Q: What does r2SCAN give for Ba3HO8PSi (C2)?
A: The electric field gradient Vzz at H is 2.99 ×10²¹ V/m², the hydrogen electric field gradient (EFG) asymmetry parameter is 0.06, the absolute value of the nuclear quadrupole coupling constant of hydrogen is 0.207 MHz, the highest NQR transition frequency for H is 0.158 MHz, the electric field gradient Vzz at Si is 4.69 ×10²¹ V/m² and the silicon electric field gradient (EFG) asymmetry parameter is 0.06.

Q: What does r2SCAN shifted to the HSE06 gap give for FrO6Te2 (R-3m)?
A: The theoretical absorption edge offset above Eg is 0.02 eV, the optical absorption edge at 10 μm⁻¹ (direct transitions only) is 1.88 eV, the α at 589 nm (direct transitions only) is 14 per μm and the ideal solar cell efficiency for a 0.5 μm thick absorber with direct absorption only is 31.3 %.

Q: What does r2SCAN+rVV10 with HSE06 band edges give for trigonal GeO2(10-11) deposited on orthorhombic YAlO3(100)?
A: The VBO (GeO2 − YAlO3) is -0.05 eV and the CBO (GeO2 − YAlO3) is -1.97 eV.

Task: estimate the GW (G0W0@HSE06) result for MgPb3Se2Te2 (Cmm2).
Answer: theoretical smallest direct gap 1.257 eV

Q: What does HSE06 give for PtSSi (P2_13) (temperature: 300)?
A: The lattice thermal conductivity along the c axis at 300 K (BTE, HSE06) is 47.19 W/mK.

Task: estimate the HSE06 result for an ordered In0.5Ga0.5S(010) slab (P2_1/m) (d_slab = 11.0 Å).
Answer: surface formation energy 0.23 J/m^2

Q: What does r2SCAN give for Cu2LiNpP2 (P-3m1)?
A: The avg. Bader vol. (Li) is 3.1 Å³, the avg. Bader vol. (Np) is 20.4 Å³, the avg. Bader vol. (Cu) is 13.4 Å³ and the avg. Bader vol. (P) is 20.7 Å³.

Q: What does r2SCAN+U give for Ni3Ti(PO4)4 (Pm)?
A: The electric field gradient Vzz at Ti is 5.63 ×10²¹ V/m², the titanium electric field gradient (EFG) asymmetry parameter is 0.66, the absolute value of the nuclear quadrupole coupling constant of titanium is 33.6 MHz and the highest NQR transition frequency for Ti is 6.87 MHz.

Q: What does r2SCAN+rVV10 give for AgBaBiSe3 (P2_1/m)?
A: The mean atoms-in-molecules (AIM) charge on Ag is 0.19 e, the mean atoms-in-molecules (AIM) charge on Ba is 1.45 e, the mean atoms-in-molecules (AIM) charge on Bi is 1.20 e and the mean atoms-in-molecules (AIM) charge on Se is -0.95 e.

Q: What does r2SCAN give for BiCuS4Zr (Imma)?
A: The theoretical band gap is 0.43 eV.

Q: What does r2SCAN+rVV10 shifted to the HSE06 gap give for C9H14F6N3P (P-1)?
A: The refractive index extrapolated to infinite wavelength is 1.57, the ε_inf is 2.46, the n at 589 nm is 1.59, the long-wavelength Δn is 0.069, the birefringence Δn at 589 nm is 0.075 and the Abbe no. is 50.

Task: estimate the r2SCAN+rVV10 result for Tl2BiPuSe4 (P2/m).
Answer: largest local spin moment inside an integration sphere 4.83 μB

Q: What does r2SCAN give for InNbTa (I4mm)?
A: The DOS at EF with SOC is 0.67 per eV per atom.

Q: What does GW (G0W0@r2SCAN) give for rankinite (tricalcium disilicate)?
A: The theoretical band gap is 7.42 eV.

Task: estimate the r2SCAN result for ScRe2 (P63/mmc).
Answer: G 78 GPa and elastic modulus 210 GPa

Task: estimate the HSE06 result for Rb2Se2TeV (C2/m).
Answer: largest unsigned sphere-projected magnetic moment among vanadium sites 0.81 μB

Q: What does r2SCAN+rVV10 give for I9Re2Tc (P2_1/m)?
A: The E_form is -0.10 eV atom⁻¹.

Q: What does r2SCAN give for La3Rh4Sn13 (Pm-3n)?
A: The ħω_p is 1.94 eV, the root-mean-square Fermi velocity is 3.60 ×10⁵ m/s and the figure of merit ρ0λ is 48.8 ×10⁻¹⁶ Ω m².

Task: estimate the r2SCAN result for BS5Sc6 (C2/m).
Answer: bulk modulus K 102 GPa

Task: estimate the r2SCAN result for the (110) surface of MgSO4 (Cmcm) (ending in half a plane of Mg over O).
Answer: perpendicular relaxation of the outermost magnesium atoms away from the slab's central plane -1.10 angstrom

Q: What does r2SCAN give for Au2BiMg (P4/mmm)?
A: The density of states at the Fermi level is 0.31 per eV per atom.

Q: What does r2SCAN+rVV10 give for a neutral missing tungsten atom in tungsten sulfoselenide (P-6m2) (1d position, fractional coordinates 1/3, 2/3, 0.5, tungsten-rich environment)?
A: The change in net magnetic moment is 0.0 μB.

Task: estimate the r2SCAN result for Sb on Ge's site next to interstitial O in diamond-cubic Ge (Fd-3m).
Answer: E_bind (isolated defects minus complex) for (Sb_Ge–O_i)[+1] formed from Sb_Ge[+1] + O_i[0] -0.01 eV

Task: estimate the r2SCAN result for Cs2O4Pa (I4/mmm).
Answer: MFA critical temperature Tc 287 K, TCW 269 K and magnon bandwidth W 863 meV

Q: What does r2SCAN give for YRh5 deposited on Si(110)?
A: The interface energy per unit area is -3.61 J/m^2.

Q: What does r2SCAN give for BBeLiO3 (P-1)?
A: The mean atoms-in-molecules (AIM) charge on Li is 0.90 e, the mean atoms-in-molecules (AIM) charge on Be is 1.76 e, the mean atoms-in-molecules (AIM) charge on B is 2.42 e and the mean atoms-in-molecules (AIM) charge on O is -1.70 e.

Task: estimate the r2SCAN+U+rVV10 result for Cl6CsGeV (P312).
Answer: V/N 31.7 A^3/atom

Task: estimate the r2SCAN result for Ti7MoN8 (Fm-3m).
Answer: Ti 3d electron count per atom (filled states) 2.4, occupied Ti 3d band centre relative to EF -4.19 eV, Mo 4d electron count per atom (filled states) 4.6, occupied Mo 4d band centre relative to EF -3.84 eV, N 2p electron count per atom (filled states) 4.2 and occupied N 2p band centre relative to EF -5.70 eV

Q: What does r2SCAN give for AgCaGa (C2/m)?
A: The colour parameter L* is 83, the CIE 1976 a* coordinate is 2, the b* value is 5 and the C* (CIELAB color) is 5.

Task: estimate the r2SCAN result for GeIn2O7Sn (Cm).
Answer: V/N 13.8 A^3/atom

Task: estimate the r2SCAN+rVV10 result for gallium(II) sulfide (R-3m).
Answer: electron effective mass for density of states calculations 1.6 m_e, effective conduction band density of states (300 K) 5.2e+19 cm⁻³, ΔE to next CB 0.63 eV, hole effective mass 0.52 m_e, effective hole mass for density of states calculations 1.1 m_e and effective density of states at the valence band edge at 300 K 2.8e+19 cm⁻³

Task: estimate the r2SCAN result for Nb4ZnGa (P4/mcc).
Answer: bulk modulus K 175 GPa